crystal	symmetry	theory	remark	result
AlZr$_{3}$	No. 25	MS1	-	unit cell volume (Z = 1) 85.70 Å³
Sr2GaTaO6	I4/m	r²SCAN	-	unit cell volume (20 atoms) 245.6 Å³
BiMnF$_{6}$	No. 2	r²SCAN+U+rVV10	-	unit cell volume (Z = 4) 433.0 Å³
ordered SrZr$_{0.5}$Ti$_{0.5}$O$_{3}$	No. 99	rigid-ion Morse (force field)	doubtful	unit cell volume (10 atoms) 132.1 Å³; volume per atom 13.21 Å³
Sn$_{4}$C$_{3}$Ge	No. 156	rev-vdW-DF2	-	unit cell volume 152.2 Å³; number of formula units Z 1; volume per atom 19.02 Å³
As$_{2}$GaN$_{3}$	No. 156	PET-OMAD-S (machine-learned potential)	-	unit cell volume 97.64 Å³; number of atoms in the cell 6
LiAuB$_{2}$C$_{2}$	No. 164	rVV10	-	unit cell volume 64.96 Å³; number of atoms in the cell 6
beta-plumbous oxide	-	GGA-PBEsol	-	unit cell volume 155.1 Å³; number of atoms in the cell 8